Calculated properties

La4Co2Zn2Cd [P2/m] was studied in PBEsol+DMFT, where its electronic heat capacity coefficient γ equals 18.468 mJ/(mol K²). Within PBEsol+DMFT, TiAl2 [Pmmn] is found to have an electronic heat capacity coefficient γ of 5.982 mJ/(mol K²). La2Ir3NiAs4 [P-4m2] was studied in PBEsol+DMFT, where its electronic heat capacity coefficient γ equals 18.81 mJ/(mol K²). Within PBEsol+DMFT, cobalt digermanide (CoGe2) [Fm-3m] is found to have an electronic heat capacity coefficient γ of 3.504 mJ/(mol K²). Within PBEsol+DMFT, TiIr2Ni [I-4m2] (using the TiCo2Ni cell parameters) is found to have an electronic heat capacity coefficient γ of 15.048 mJ/(mol K²). Sn3PtNi12 [P4/mmm] was studied in PBEsol+DMFT, where its electronic heat capacity coefficient γ equals 58.62 mJ/(mol K²). Within PBEsol+DMFT, TiNiPtAl [F-43m] is found to have an electronic heat capacity coefficient γ of 9.876 mJ/(mol K²). AuPd2In2 [I4mm] (using the AuCu2In2 cell parameters) was studied in PBEsol+DMFT, where its electronic heat capacity coefficient γ equals 4.220 mJ/(mol K²).